Simulation summary

Compound & Symmetry & System & experimental value & Method & Remark & Calculated band gap E$_{g}$ [eV] \\
\hline
Ag$_{12}$Al$_{5}$Sn & P$\bar{6}$2m & - & - & HISS & - & 0.00 \\
Sr$_{2}$Bi$_{2}$O$_{7}$ & Imma & - & - & PBEsol & - & 0.35 \\
VCrCo$_{6}$ & P$\bar{6}$m2 & - & - & r2SCAN & - & 0.00 \\
Al$_{3}$B$_{3}$N$_{3}$SbP$_{2}$ & P31m & +1.5% biaxial strain in the (0001) plane & - & GW (G₀W₀@HSE06) & - & 1.72 \\
Sr$_{2}$CdH$_{6}$ & I4/mmm & - & - & SCAN+rVV10 & - & 1.01 \\
Ga$_{4}$C$_{3}$ & R$\bar{3}$m & +1.6% biaxial strain in the (0001) plane & - & HSE06 & - & 1.17 \\
Sr$_{5}$Ir$_{3}$O$_{12}$ & P$\bar{6}$2m & - & - & HSE06 & - & 0.00 \\
HgSnGeO$_{5}$ & C2/c & - & - & r2SCAN & - & 1.70 \\
Zn$_{4}$ScGaO$_{7}$ & P6$_{3}$/mmc & - & - & HSE06 & - & 3.20 \\
TaTi$_{3}$Mo$_{4}$ & Pmm2 & - & - & HSE06 & - & 0.00 \\
La$_{2}$CdPtO$_{6}$ & R$\bar{3}$ & +2.4% uniaxial strain along [1-100], other dimensions held & - & TM & - & 1.92 \\
La$_{2}$ZnNiSb$_{2}$ & P$\bar{6}$m2 & - & - & r2SCAN & - & 0.00 \\
BaSr$_{2}$Al$_{2}$P$_{4}$ & C2/m & - & - & HSE06 & - & 0.99 \\
Sr$_{2}$Pd$_{5}$Si$_{4}$ & Cmce & - & - & r2SCAN & - & 0.00 \\
K2PuNb3O12 & R-3m & - & - & HSE06 & - & 2.48 \\
RbNa$_{2}$Sc(PO$_{4}$)$_{2}$ & P$\bar{3}$m1 & - & - & G0W0 with spin-orbit coupling & - & 7.97 \\
Sr$_{4}$GeTe$_{5}$ & I4/mmm & on the lattice of Sr4SnTe5 & - & GW (G₀W₀@HSE06) & - & 1.67 \\
Sm2Hg2W3O12(SeO4) & P1 & - & - & r2SCAN+rVV10 & 4f levels left out & 3.08 \\
MgLuAlO$_{4}$ & Imma & -1% uniaxial strain along [010] & - & HSE06 & - & 5.04 \\
Hf$_{2}$Ti$_{2}$SnS$_{10}$ & C2/m & - & - & HSE06+D3(BJ) & - & 1.24 \\
InGaO$_{3}$ II & - & - & InGaO3 (β-Ga2O3 type, C2/m): band gap = 3.3 eV (approximate) & HSE06 & - & 3.28 \\
KC$_{2}$N$_{2}$Br & C2/m & - & - & HSE06 & - & 6.75 \\
YBi3O6 & Ia-3 & - & - & HSE06 & - & 3.57 \\
Bi$_{2}$Se$_{3}$ & R$\bar{3}$m & - & band gap = 0.27 eV (tetradymite, 298 K) & HSE06+D3 & - & 0.58 \\